When RbZn₄B₃O₉ [No. 13] is calculated with DFT-r2SCAN, the energy above hull is 4 meV/atom, the cohesive energy is 5.12 eV/atom and the density is 4.00 g/cm³.
We ran DFT-r2SCAN on Tm₂S₃ (thulium(III) sulfide) [No. 11] (remark: 4f levels left out) and found that its energy above hull is 20 meV/atom and its density is 6.52 g/cm³. When it is measured, the density is 6.27 g/cm³ (Ho2S3 type).
When C12H8Br2O2S [C2/c] is calculated with r2SCAN+rVV10, the energy above hull is 268 meV/atom, the cohesive energy is 5.01 eV/atom and the density is 2.05 g/cm³.
When NdCaKCl₆ [No. 163] is calculated with r2SCAN+rVV10 (remark: 4f levels left out), the energy above hull is 60 meV/atom and the density is 2.56 g/cm³.
We ran DFT-r2SCAN on ZrSr₂F₈ [No. 121] and found that its energy above hull is 62 meV/atom, its cohesive energy is 5.62 eV/atom and its density is 4.05 g/cm³.
We ran r2SCAN+U on K2PuHfO6 [Fm-3m] and found that its energy above hull is 33 meV/atom and its density is 6.93 g/cm³.
We ran DFT-r2SCAN on PuRaF₆ [No. 166] and found that its energy above hull is 54 meV/atom, its cohesive energy is 5.15 eV/atom, its density is 4.28 g/cm³ and its formation energy with spin-orbit coupling is -3.929 eV/atom.
We ran DFT-r2SCAN on MnLu₂S₄ thiospinel and found that its energy above hull is 0.0 meV/atom, its cohesive energy is 5.37 eV/atom and its density is 5.47 g/cm³. Experimentally, it has a density of 5.44 g/cm³ (spinel).
We ran r2SCAN+U on MnCa₂F₆ [No. 136] and found that its energy above hull is 60 meV/atom and its density is 3.08 g/cm³.
When TaSr₂K₃O₆ [No. 12] is calculated with DFT-r2SCAN, the energy above hull is 0.0 meV/atom, the cohesive energy is 5.23 eV/atom, the density is 4.82 g/cm³ and the formation energy with spin-orbit coupling is -2.632 eV/atom.
We ran DFT-r2SCAN on SrLu2F8 [C2/m] and found that its energy above hull is 10 meV/atom, its cohesive energy is 5.95 eV/atom and its density is 7.01 g/cm³.
When Cd2(AsO4)F [C2/c] is calculated with DFT-r2SCAN, the energy above hull is 0.0 meV/atom, the cohesive energy is 3.82 eV/atom and the density is 5.59 g/cm³.
We ran DFT-r2SCAN on Cr₂AcRbO₈ [No. 164] and found that its energy above hull is 20 meV/atom, its cohesive energy is 5.22 eV/atom, its density is 3.67 g/cm³ and its formation energy with spin-orbit coupling is -2.385 eV/atom.
We ran DFT-r2SCAN on Pb5ZrTi4O15 [Cmm2] and found that its energy above hull is 10 meV/atom, its cohesive energy is 5.82 eV/atom, its density is 7.73 g/cm³ and its formation energy with spin-orbit coupling is -2.509 eV/atom.
When VCs₂S₃ [No. 63] is calculated with r2SCAN+rVV10, the energy above hull is 27 meV/atom, the cohesive energy is 4.03 eV/atom and the density is 3.83 g/cm³.
We ran r2SCAN+rVV10 on Ca₂Rb₃Br₆F [No. 139] and found that its energy above hull is 54 meV/atom, its cohesive energy is 3.76 eV/atom and its density is 3.35 g/cm³.
We ran r2SCAN+rVV10 on BiTlCs₂ [No. 11] and found that its energy above hull is 33 meV/atom, its cohesive energy is 2.04 eV/atom, its density is 5.67 g/cm³ and its formation energy with spin-orbit coupling is -0.456 eV/atom.
When NpCsF₆ [No. 148] is calculated with DFT-r2SCAN, the energy above hull is 0.0 meV/atom, the cohesive energy is 4.84 eV/atom, the density is 5.23 g/cm³ and the formation energy with spin-orbit coupling is -3.579 eV/atom.
When AuAg₂Ba₆ [No. 14] is calculated with DFT-r2SCAN, the energy above hull is 20 meV/atom, the cohesive energy is 2.67 eV/atom, the density is 4.88 g/cm³ and the formation energy with spin-orbit coupling is -0.291 eV/atom.
We ran r2SCAN+rVV10 on C14H12N2NiO2 [P21/c] and found that its energy above hull is 174 meV/atom, its cohesive energy is 5.19 eV/atom and its density is 1.75 g/cm³.
When C17H15IN2O [C2] is calculated with r2SCAN+rVV10, the energy above hull is 203 meV/atom, the cohesive energy is 5.06 eV/atom, the density is 1.76 g/cm³ and the formation energy with spin-orbit coupling is -0.064 eV/atom.
We ran DFT-r2SCAN on Zr₂ON₂ [No. 1] and found that its energy above hull is 6 meV/atom, its cohesive energy is 7.16 eV/atom and its density is 5.76 g/cm³.
When CaH₂P₄O₁₂ [No. 14] is calculated with DFT-r2SCAN, the energy above hull is 0.0 meV/atom, the cohesive energy is 5.15 eV/atom and the density is 2.43 g/cm³.
When rhombohedral boron carbide [No. 166] is calculated with DFT-r2SCAN, the energy above hull is 78 meV/atom, the cohesive energy is 6.52 eV/atom and the density is 2.49 g/cm³. When it is measured, the cohesive energy is 3020 kJ/mol and the density is 2.52 g/cm³ (pore-free).
When TiCr₂Na₂Se₆ [No. 12] is calculated with DFT-r2SCAN, the energy above hull is 3 meV/atom, the cohesive energy is 3.79 eV/atom and the density is 4.53 g/cm³.
We ran DFT-r2SCAN on monoclinic Li₃Sc₂P₃O₁₂ and found that its energy above hull is 19 meV/atom, its cohesive energy is 5.77 eV/atom and its density is 2.74 g/cm³.
We ran r2SCAN+rVV10 on Sn₂PoS₆ [No. 162] and found that its energy above hull is 0.0 meV/atom, its cohesive energy is 3.45 eV/atom, its density is 4.83 g/cm³ and its formation energy with spin-orbit coupling is -0.309 eV/atom.
We ran r2SCAN+U on LaFe2AmO6 [Pmn21] and found that its energy above hull is 12 meV/atom, its density is 8.14 g/cm³ and its formation energy with spin-orbit coupling is -2.707 eV/atom.
We ran r2SCAN+rVV10 on Cs4Hg2ZnBi2 [C2/m] and found that its energy above hull is 55 meV/atom, its cohesive energy is 1.64 eV/atom, its density is 5.90 g/cm³ and its formation energy with spin-orbit coupling is -0.373 eV/atom.
When LiRb₃S₂ [No. 72] is calculated with r2SCAN+rVV10, the energy above hull is 69 meV/atom, the cohesive energy is 2.96 eV/atom and the density is 3.02 g/cm³.
We ran r2SCAN+rVV10 on AuCaBaSb [No. 216] and found that its energy above hull is 87 meV/atom, its cohesive energy is 3.76 eV/atom, its density is 6.79 g/cm³ and its formation energy with spin-orbit coupling is -0.984 eV/atom.
When Sn₃B₃O₇F [No. 33] is calculated with DFT-r2SCAN, the energy above hull is 0.0 meV/atom, the cohesive energy is 5.66 eV/atom, the density is 3.91 g/cm³ and the formation energy with spin-orbit coupling is -2.143 eV/atom.